MACE-MPA-0 (machine-learned potential) predicts that FeAsF6 (R-3) (remark: not the ground state; doubtful: it relaxed to a cell whose proportions differ from the given one's by over 8%) has an elastic tensor component C44 of 65.30 GPa, a Voigt-Reuss-Hill Poisson ratio ν_VRH of 0.275, a longitudinal sound velocity vl (polycrystalline) of 6.401 km/s, a transverse sound velocity vt of the polycrystalline aggregate of 3.567 km/s and a Debye temperature from elastic constants of 466.1 K.
DFT-LDA gives CaGeSe2 (Fd-3m) an elastic tensor component C44 of 25.21 GPa, a Voigt-Reuss-Hill Poisson ratio ν_VRH of 0.244, a longitudinal sound velocity vl (polycrystalline) of 4.846 km/s, a transverse sound velocity vt of the polycrystalline aggregate of 2.821 km/s and a Debye temperature from elastic constants of 327.6 K.
AM05 gives TaGe (Fm-3m) an elastic tensor component C44 of 27.40 GPa, a Voigt-Reuss-Hill Poisson ratio ν_VRH of 0.326, a longitudinal sound velocity vl (polycrystalline) of 4.596 km/s, a transverse sound velocity vt of the polycrystalline aggregate of 2.337 km/s and a Debye temperature from elastic constants of 299.6 K.
HSE06 hybrid DFT predicts that CsRbCa2Bi2 (P4mm) has an elastic tensor component C44 of 5.70 GPa, a Voigt-Reuss-Hill Poisson ratio ν_VRH of 0.272, a longitudinal sound velocity vl (polycrystalline) of 2.531 km/s, a transverse sound velocity vt of the polycrystalline aggregate of 1.416 km/s and a Debye temperature from elastic constants of 132.3 K.
PET-OMAD-S (machine-learned potential) predicts that Ga4As3Sb (P-4m2) (on the lattice of In4As3Sb) has an elastic tensor component C44 of 29.29 GPa, a Voigt-Reuss-Hill Poisson ratio ν_VRH of 0.015, a longitudinal sound velocity vl (polycrystalline) of 3.475 km/s, a transverse sound velocity vt of the polycrystalline aggregate of 2.439 km/s and a Debye temperature from elastic constants of 254.3 K.
DFT-LDA predicts that Sc3Al (Pm-3m) has an elastic tensor component C44 of 54.55 GPa, a Voigt-Reuss-Hill Poisson ratio ν_VRH of 0.229, a longitudinal sound velocity vl (polycrystalline) of 6.221 km/s, a transverse sound velocity vt of the polycrystalline aggregate of 3.687 km/s and a Debye temperature from elastic constants of 447.2 K.
MACE-MPA-0 (machine-learned potential) predicts that MgInGaTe4 (I-4) has an elastic tensor component C44 of 20.18 GPa, a Voigt-Reuss-Hill Poisson ratio ν_VRH of 0.276, a longitudinal sound velocity vl (polycrystalline) of 3.067 km/s, a transverse sound velocity vt of the polycrystalline aggregate of 1.706 km/s and a Debye temperature from elastic constants of 173.1 K.
PET-OMAD-S (machine-learned potential) gives LiGaC (P63/mmc) an elastic tensor component C44 of 22.08 GPa, a Voigt-Reuss-Hill Poisson ratio ν_VRH of 0.264, a longitudinal sound velocity vl (polycrystalline) of 5.951 km/s, a transverse sound velocity vt of the polycrystalline aggregate of 3.371 km/s and a Debye temperature from elastic constants of 483.9 K.
As measured, CuInS2 (chalcopyrite, I-42d) has a Debye temperature of 264 K. PET-OMat-S (machine-learned potential) predicts that CuAu-type CuInS2 has an elastic tensor component C44 of 35.38 GPa, a Voigt-Reuss-Hill Poisson ratio ν_VRH of 0.327, a longitudinal sound velocity vl (polycrystalline) of 4.629 km/s, a transverse sound velocity vt of the polycrystalline aggregate of 2.348 km/s and a Debye temperature from elastic constants of 280.8 K.
DFT-LDA predicts that IrPtSi (F-43m) has an elastic tensor component C44 of 69.36 GPa, a Voigt-Reuss-Hill Poisson ratio ν_VRH of 0.335, a longitudinal sound velocity vl (polycrystalline) of 5.088 km/s, a transverse sound velocity vt of the polycrystalline aggregate of 2.536 km/s and a Debye temperature from elastic constants of 347.2 K.
PET-MAD-S 1.6 (machine-learned potential) gives SrLaZn2Sb2 (P-3m1) an elastic tensor component C44 of 35.39 GPa, a Voigt-Reuss-Hill Poisson ratio ν_VRH of 0.231, a longitudinal sound velocity vl (polycrystalline) of 3.827 km/s, a transverse sound velocity vt of the polycrystalline aggregate of 2.265 km/s and a Debye temperature from elastic constants of 247.8 K.
SevenNet-l3i5 (machine-learned potential) gives SrPtAuIn (R3m) an elastic tensor component C44 of 17.76 GPa, a Voigt-Reuss-Hill Poisson ratio ν_VRH of 0.353, a longitudinal sound velocity vl (polycrystalline) of 2.961 km/s, a transverse sound velocity vt of the polycrystalline aggregate of 1.411 km/s and a Debye temperature from elastic constants of 161.5 K.